First-principles data

| Compound | Symmetry | Case | Theory | Result |
|---|---|---|---|---|
| Cu3(OH)2F4 | P2_1/c, #14 | absolute temperature 300 K | r2SCAN | median MFP of heat-carrying phonons 16 nm; median velocity of the phonons responsible for heat conduction 2.4 km s⁻¹; τ_median of heat-conducting phonons 5.6 ps |
| Rb2NaAl3F12 | P21/m | at 300 K | r2SCAN | median MFP of heat-carrying phonons 1.9 nm; median velocity of the phonons responsible for heat conduction 2.3 km s⁻¹; τ_median of heat-conducting phonons 0.80 ps |
| Sr3BiO3Cl3 | Pnma, #62 | absolute temperature 300 K | r2SCAN | median MFP of heat-carrying phonons 14 nm; median velocity of the phonons responsible for heat conduction 1.7 km s⁻¹; τ_median of heat-conducting phonons 8.2 ps |
| Ba3Mn2ScO9 (barium manganese scandium oxide) | P6_3/mmc, #194 | absolute temperature 600 K | r²SCAN+U | median MFP of heat-carrying phonons 20 nm; median velocity of the phonons responsible for heat conduction 3.1 km s⁻¹; τ_median of heat-conducting phonons 5.4 ps |
| ordered ZnGe0.5Si0.5N2 | I-42m, #121 | absolute temperature 300 K | r2SCAN | median MFP of heat-carrying phonons 300 nm; median velocity of the phonons responsible for heat conduction 4.4 km s⁻¹; τ_median of heat-conducting phonons 72 ps |
| Na2Ni(SeO4)2·2H2O | P-1 | at 300 K | r²SCAN+U | median MFP of heat-carrying phonons 13 nm; median velocity of the phonons responsible for heat conduction 2.7 km s⁻¹ |
| FeMo3S4 (iron molybdenum sulfide) | P-1, #2 | absolute temperature 600 K | r2SCAN | median MFP of heat-carrying phonons 6.0 nm; median velocity of the phonons responsible for heat conduction 2.9 km s⁻¹; τ_median of heat-conducting phonons 2.1 ps |
| double perovskite NaHoNiWO6 | - | absolute temperature 300 K | r²SCAN+U | median MFP of heat-carrying phonons 58 nm; median velocity of the phonons responsible for heat conduction 2.8 km s⁻¹; τ_median of heat-conducting phonons 17 ps |